1T'-MoTe2(001) on tetragonal SnO2(110) / r2SCAN+rVV10 with HSE06 band edges (remark: this method failed a lab check: a barrier's change between two metals on one substrate) / barrier height ΦBn -0.319 eV / barrier height ΦBp 3.17 eV
LiNpCu2P2 [P-3m1] / r²SCAN / density of states at the Fermi level with spin-orbit coupling 0.11 per eV per atom
Ba4SrO5 [I4/m] / r²SCAN / hull distance 15 meV per atom / cohesive energy per atom 5.20 eV/atom / density 5.82 g/cm³
hexagonal SrCuAs(10-10)/cubic SrZrO3(100) junction / r2SCAN+rVV10 / interfacial work of separation 1.09 J/m2 / shortest film–substrate distance 2.02 Å / interfacial dipole shift 1.06 eV
CaNi2Cu [R-3m] / r²SCAN / ρλ along the worst axis 23.6 ×10⁻¹⁶ Ω m²
CrB-type NiB(110)/orthorhombic Sb2Se3(100) junction / r2SCAN+rVV10 / shortest film–substrate distance 2.17 Å
C10H5ClO3 [P-1] / r2SCAN+rVV10 shifted to the HSE06 gap / 589 nm refractive index along an indicatrix axis inclined at 34° to a 1.51 / refractive index at 589 nm at 52° to the c axis 1.97 / refractive index at 589 nm at 39° to the c axis 2.14
BaB2C2 [I4/mcm], T/K = 600 / r²SCAN / lattice thermal conductivity along the a axis 22 W/mK / b-axis lattice thermal conductivity 22 W/mK / LTC along the c-axis 6.8 W/mK
YTaN2 [P63/mmc] / r2SCAN+SOC / near-Fermi-level density of states (DOS, window half-width ≈ 0.2 eV) 0.025 states/eV per atom
Ca4SeTe3 [Cmmm] / CAM-B3LYP / cell volume per atom 31.2 Å^3/atom
TbCl2F [C2/c], at 600 K / r²SCAN / frequency at 50% cumulative lattice thermal conductivity 55 cm⁻¹ / frequency at 90% cumulative lattice thermal conductivity 186 cm⁻¹
BaLaFe2O5 [P4/mmm] / PBEsol+SOC / largest local magnetic moment (spin contribution) 3.073 μB / max. abs. orbital moment on a single atom 0.039 μB